First-principles data

claudetite (diarsenic trioxide), neutral vacant As site, lattice site 4e, (x, y, z) = (0.16, 0.15, 0.15), at the As-rich chemical potential; r2SCAN+rVV10; formation energy E_f: 4.19 eV
AgBaF6 [P-1, no. 2], neutral vacant Ba site, under barium-rich conditions; DFT-r2SCAN; formation energy E_f: 13.39 eV
Al2VCl8 [C2/c, no. 15], neutral vacant Al site, 44-atom host supercell, chemical potentials taken from the elemental phases; r2SCAN+rVV10 (remark: doubtful: it includes the strain energy of another functional's geometry); formation energy E_f: 4.56 eV
Cr5W4 [I4/mmm, no. 139], neutral vacant Cr site (14-fold site), Cr-rich case, periodic cell with 27 atoms; DFT-r2SCAN; formation energy E_f: 2.75 eV
Y4Pd3Cu [Pmm2], neutral Y vacancy (next to 1 Cu and 6 Pd), 32-atom cell, from the pure elements; OFR2 (remark: doubtful: it includes the strain energy of another functional's geometry); formation energy E_f: 3.28 eV
Mn2SiO4 [Pnma], neutral Si vacancy, Si-rich; r2SCAN+U; formation energy E_f: 8.57 eV
Ag4Ba4Si2Te9 [Pbam, no. 55], neutral vacant Ag site, Wyckoff position 4g (0.23, 0.12, 0), Ag-rich limit; r2SCAN+rVV10; formation energy E_f: 0.05 eV
AuVTi2 [P42/mmc, no. 131], neutral vacant Ti site, 32-atom host supercell, chemical potentials taken from the elemental phases; DFT-PBEsol; formation energy E_f: 2.64 eV
PdSe2 [C2/c], neutral Se vacancy, Se-rich; DFT-r2SCAN; formation energy E_f: 2.15 eV
RhNb [Pmma, no. 51], neutral vacant Nb site, lattice site 2e, (x, y, z) = (0.25, 0, 0.05), at the Nb-rich chemical potential; DFT-r2SCAN; formation energy E_f: 2.04 eV
HfInAgS4 [Imma, no. 74], neutral Ag-on-Hf antisite, 56-atom host supercell, chemical potentials taken from the elemental phases; DFT-PBEsol (remark: doubtful); formation energy E_f: 5.94 eV
SnGe5Si2 [Amm2, no. 38], neutral vacant Ge site (site 2 of 4), 32-atom host supercell, chemical potentials taken from the elemental phases; MACE-MPA-0 (machine-learned potential); formation energy E_f: 2.04 eV
Cu3SrO4 [P4/mmm, no. 123], neutral vacant Sr site, 32-atom host supercell, chemical potentials taken from the elemental phases; DFT-PBEsol; formation energy E_f: 5.82 eV
LaScNi2Sn2 [C2/m], neutral Sc vacancy, 24-atom cell, from the pure elements; DFT-HSE06 (remark: doubtful: it includes the strain energy of another functional's geometry); formation energy E_f: 3.41 eV
Zr2Hf4C3N3 [Pmm2, no. 25], neutral vacant N site (site 2 of 3), 24-atom host supercell, chemical potentials taken from the elemental phases; DFT-r2SCAN (remark: doubtful); formation energy E_f: 3.60 eV
SnZn4Au3Ba2 [C222, no. 21], neutral Sn-on-Au antisite (4-fold site), 30-atom host supercell, chemical potentials taken from the elemental phases; SevenNet-l3i5 (machine-learned potential); formation energy E_f: 0.12 eV
In7Cd6Ag4Li3S20 [I-4, no. 82], neutral vacant Ag site, under silver-rich conditions; r2SCAN+rVV10; formation energy E_f: 1.39 eV
Zn3MgSi2O8 [Imm2, no. 44], neutral vacant O site (next to 1 Mg, 2 Si and 1 Zn), 28-atom host supercell, chemical potentials taken from the elemental phases; DFT-HSE06; formation energy E_f: 5.95 eV
AlVCo2 [Fm-3m, no. 225], neutral vacant Co site, under cobalt-rich conditions; DFT-r2SCAN; formation energy E_f: 1.99 eV
HgCs2ClBr3 [Immm, no. 71], neutral vacant Cs site, 35-atom host supercell, chemical potentials taken from the elemental phases; DFT-PBEsol; formation energy E_f: 4.37 eV
Pd4Zr3 [R-3, no. 148], neutral vacant Zr site, under zirconium-rich conditions; DFT-r2SCAN; formation energy E_f: 2.36 eV
Rh6HfSb [P4/mmm, no. 123], neutral vacant Sb site, 32-atom host supercell, chemical potentials taken from the elemental phases; DFT-HSE06 (remark: doubtful: it includes the strain energy of another functional's geometry); formation energy E_f: 4.65 eV
α-germanium monotelluride, neutral vacant Ge site, under germanium-rich conditions; r2SCAN+rVV10; formation energy E_f: 0.16 eV
Ta2CN [P-6m2, no. 187], neutral vacant Ta site, 36-atom host supercell, chemical potentials taken from the elemental phases; DFT-PBEsol; formation energy E_f: 4.54 eV